Calculated properties

compound  space group  method  unit cell volume (Z = 8) [Å³]
TaMn2  Fd-3m  r²SCAN  330.7